Simulation summary

- tetragonal Co9FeTi2 (space group P4/mmm): PET-OMat-S (machine-learned potential) formation energy -0.2 eV per atom
- orthorhombic CuFeO5P (space group Pnma): r2SCAN+U formation energy -1.9 eV per atom
- tetragonal CuRh9W2 (space group P4/mmm): DFT (r2SCAN) formation energy -0.2 eV per atom
- monoclinic MgPbS3Se3Sn4 (space group P2/m): DFT (r2SCAN) formation energy -0.6 eV per atom
- orthorhombic CoSe3TlU (space group Cmcm): r2SCAN+rVV10 formation energy -0.9 eV per atom
- orthorhombic CoLa2RhSr2 (space group Amm2), superlattice period 1 + 1: hybrid DFT (HSE06) formation energy -0.1 eV per atom
- hexagonal AlLa3MgS7 (space group P6_3): DFT (r2SCAN) formation energy -2.2 eV per atom
- orthorhombic MoN4Sc2 (space group Pnma): DFT (r2SCAN) formation energy -1.4 eV per atom
- trigonal PtSe2Te2Zr (space group P3m1): DFT (LDA) formation energy -0.8 eV per atom
- monoclinic Fe3Sc2Si4 (space group P2_1/c): DFT (r2SCAN) formation energy -0.5 eV per atom
- monoclinic Ge2PbSi2Sn3 (space group C2): PET-OMAD-S (machine-learned potential) formation energy 0.1 eV per atom
- orthorhombic Ga2MgZn10 (space group Fmmm): DFT (r2SCAN) formation energy 0.0 eV per atom
- monoclinic Ca2GeS4 (space group P2_1/m): DFT (r2SCAN) formation energy -1.5 eV per atom
- tetragonal La2Pt4SbSi3 (space group P-4m2): DFT (r2SCAN) formation energy -1.1 eV per atom
- cubic Al4FeMn4Ni4Ru3 (space group P-43m): hybrid DFT (HSE06) (remark: doubtful) formation energy -0.5 eV per atom
- tetragonal CaGa2Te4 (space group P-42m): LAK (remark: doubtful: it includes the strain energy of another functional's geometry) formation energy -0.7 eV per atom
- rhombohedral Ga5InN6 (space group R3): hybrid DFT (HSE06) formation energy -0.4 eV per atom
- trigonal S4Se2TiV2 (space group P-3m1): rVV10 formation energy -1.0 eV per atom
- tetragonal HfIr2Pt (space group P4/mmm): DFT (r2SCAN) formation energy -0.9 eV per atom
- CdI2-type magnesium iodide (space group P-3m1): DFT (LDA) formation energy -1.1 eV per atom [measured: formation enthalpy -364 kJ/mol (trigonal)]
- LuLiO2 (space group P63/mmc): DFT-PBEsol formation energy -2.9 eV per atom
- tetragonal Cu5In2Mn (space group P4/mmm): DFT (r2SCAN) formation energy 0.0 eV per atom
- monoclinic FInNaO4P (space group C2/c): DFT (r2SCAN) formation energy -2.4 eV per atom
- triclinic Ag2HO9P3 (space group P-1): DFT (r2SCAN) formation energy -1.8 eV per atom
- rhombohedral AgLaSeTe (space group R-3m): DFT-PBEsol formation energy -1.2 eV per atom
- tetragonal CN2Nb2V (space group I4/mmm): hybrid DFT (HSE06) formation energy -0.9 eV per atom
- Hf2Zr2CN3 (space group R-3m): DFT (r2SCAN) formation energy -1.7 eV per atom
- monoclinic CrSi4V (space group C2/m): DFT (r2SCAN) formation energy -0.3 eV per atom
- cubic AgMo6Rh (space group Pm-3): DFT-PBEsol formation energy 0.2 eV per atom
- Li4MoO5 (space group P-1): DFT (r2SCAN) formation energy -2.3 eV per atom
- orthorhombic Au3In2Si (space group Cmcm): DFT (r2SCAN) formation energy -0.1 eV per atom
- triclinic C20H5F5 (space group P-1): r2SCAN+rVV10 formation energy 0.0 eV per atom